With r2SCAN+rVV10, we obtain for CuY2RbTe4 (space group Cmcm, no. 63) a mean Bader basin volume (Rb) of 26.9 Å³, a mean Bader basin volume (Y) of 16.6 Å³, a mean Bader basin volume (Cu) of 16.2 Å³ and a mean Bader basin volume (Te) of 44.3 Å³.
With DFT (r2SCAN), we obtain for AlRuNiY2 (space group Imm2, no. 44) a unscreened plasma energy of free electrons of 3.36 eV, a least unscreened plasma energy over polarisations of 2.43 eV, a lowest plasmon of 13.66 eV, a sunlight absorbed by an opaque piece of 42 %, a daylight through a 10 nm film of 22 % and a width of hyperbolic range of 0.00 eV.
Calculations on a S monovacancy (V(S)) in ZnCdS2 (space group P-4m2, no. 115) (growth conditions giving the lowest defect formation energy) with r2SCAN with HSE06 band edges (remark: further charges may be stable) yield a formation energy with Fermi level at valence band top (charge +2) of -1.04 eV, a formation energy with Fermi level at valence band top (charge +1) of 0.40 eV and a formation energy with Fermi level at valence band top (charge 0) of 1.35 eV.
With r2SCAN+U, we obtain for TbMnO3 (space group Pnma) a mean electron mass of 1.50 electron masses.
With DFT (PBEsol), we obtain for a (20-21) slab of scandium polonide (space group P6_3/mmc, no. 194) a surface energy of 0.7 J/m².
With hybrid DFT (HSE06), we obtain for Sn4SSeTe2 (space group R3m) (+3.6% biaxial strain in the (11-20) plane, other dimensions held) (remark: doubtful: the cells may differ in a second way, such as a distortion that only some of them made, so their differences needn't come from the stated change) a computed smallest direct gap of 0.667 eV.
Calculations on monolayer SnO on Ti(0001) with r2SCAN+rVV10 with HSE06 band edges (remark: the sheet didn't stay whole; this method failed a lab check: a barrier's change between two contacts, against spectra) yield an electron barrier of 1.607 eV and a hole barrier of 2.381 eV.
Calculations on In2ICl (space group C2/m, no. 12) with DFT (PBEsol) yield a bulk modulus of 15 GPa.
Calculations on CaSr2As2 (space group P-3m1, no. 164) with r2SCAN+SOC yield a valence spin splitting of 0.00 meV, a valence spin splitting coefficient α of 0.00 eV Å, a conduction spin splitting of 0.00 meV and a conduction spin splitting coefficient α of 0.00 eV Å.
With BEEF-vdW, we obtain for a (001) surface slab of Al5Ni2 (slab thickness of about 10 Å) a computed band gap of 0.0 eV.
With r2SCAN+rVV10, we obtain for AlGaSb2 (space group I-42d, no. 122) a compliances at 0 K (S11 + S12) of 11.1 1/TPa, a compliances at 0 K (S13) of -5.17 1/TPa and a compliances at 0 K (S33) of 16.3 1/TPa.
With r2SCAN+rVV10, we obtain for NiPtBi3 (space group P21/m) (at 4 GPa) a volume of 22 Å³ per atom.
With Boltzmann equation in r2SCAN+rVV10, with Te's mass set to 178.5, we obtain for HfTeSe4 (space group P2/m) (temperature: 300, mass of: Te, mass: 178.5) a mean lattice thermal conductivity at 300 K by the Boltzmann equation in r2SCAN, with one element's mass changed of 4.42 W/(m K), a lattice thermal conductivity in its best direction at 300 K by the Boltzmann equation in r2SCAN, with one element's mass changed of 5.98 W/(m K), a lattice thermal conductivity in its worst direction at 300 K by the Boltzmann equation in r2SCAN, with one element's mass changed of 1.32 W/(m K), a ratio of the best direction's lattice thermal conductivity to the worst's at 300 K by the Boltzmann equation in r2SCAN, with one element's mass changed of 4.52, a mean lattice thermal conductivity with one isotope of each element at 300 K by the Boltzmann equation in r2SCAN, with one element's mass changed of 4.45 W/(m K) and a mean width of the phonons, as a share of their frequency, at 300 K by the Boltzmann equation in r2SCAN, with one element's mass changed of 3.94 %.
Calculations on 1T-vanadium(IV) sulfide (-1.2% [11-20] uniaxial strain) with r2SCAN+D3(BJ) yield a net moment of 0.3 μB per atom.
Calculations on Al-site Ni (Ni(Al)) in AlHg2AgS4 (space group I-42m, no. 121) with r2SCAN with HSE06 band edges (remark: further charges may be stable) yield a transition level above valence band (+3/0) of 0.05 eV, a transition level below conduction band (+3/0) of 1.51 eV, a transition level above valence band (0/-1) of 1.01 eV and a transition level below conduction band (0/-1) of 0.56 eV.
Calculations on a S monovacancy (V(S)) in Zn2SeS (space group P-4m2, no. 115) (growth conditions giving the lowest defect formation energy) with r2SCAN with HSE06 band edges (remark: further charges may be stable) yield a formation energy with Fermi level at valence band top (charge +2) of -0.85 eV, a formation energy with Fermi level at valence band top (charge +1) of 1.09 eV, a formation energy with Fermi level at valence band top (charge 0) of 2.11 eV, a formation energy with Fermi level at valence band top (charge -1) of 4.62 eV and a formation energy with Fermi level at valence band top (charge -2) of 7.01 eV.
Calculations on InLi3O3 (space group R-3c, no. 167) with r2SCAN+rVV10 yield a net moment of 0.0 μB per atom.
Calculations on SrAg4P2 (space group R-3m) with DFT (r2SCAN) yield a bulk over shear modulus of 3.05, a longitudinal sound speed of 3.87 km/s, a transverse sound speed of 1.85 km/s, a mean sound speed of 2.08 km/s, a Debye temperature of 228 K and a minimum lattice thermal conductivity of 0.57 W/(m K).
Calculations on MnCe2N3 (space group Immm, no. 71) with DFT (PBEsol) yield a largest atomic moment of 1.72 μB, a magnetisation of 0.00 T, a size of the spin polarisation at Fermi level of 0.00 % and a lead of parallel spins over the best other order of -156 meV per magnetic atom.
Calculations on Sr on Dy's site in Sr2DyNbO6 (space group P21/c) with hybrid DFT (HSE06) (remark: 4f levels left out) yield a transition level above valence band (+1/-1) of 0.89 eV and a transition level below conduction band (+1/-1) of 3.98 eV.
Calculations on Pt3Sn (space group Fm-3m) with OFR2 yield a computed band gap of 0.0 eV.
With DFT (r2SCAN), we obtain for Pt3RhNb4 (space group C2/m, no. 12) an energy of formation of -0.7 eV per atom.
With DFT (r2SCAN), we obtain for a (01-12) slab of Ag3SrSb2 (space group P-3m1, no. 164) a surface energy of 0.5 J/m².
Calculations on the (11-20) surface of LiMnIrO6 (space group P312) (7.5 Å film) with r2SCAN+rVV10 (remark: doubtful) yield a surface ionization energy of 6.8 eV.